Calculated properties

[r2SCAN meta-GGA] glassy Mg0.5Al0.31Si0.19O1.34 (remark: a learned potential made the glass): energy of formation = -2.976 eV/atom
[r²SCAN+D3] a-S-Se-Ge (39.8 at.% Se and 17 at.% Ge, balance S) (remark: a learned potential made the glass): energy of formation = -0.082 eV/atom
[r2SCAN meta-GGA] glassy silicon magnesium oxynitride (Si0.55Mg0.45O0.909N0.428) (remark: a learned potential made the glass): energy of formation = -2.295 eV/atom
[r2SCAN meta-GGA] glassy silicon aluminum oxynitride (Si0.8Al0.2O1.707N0.129) (remark: a learned potential made the glass): energy of formation = -2.771 eV/atom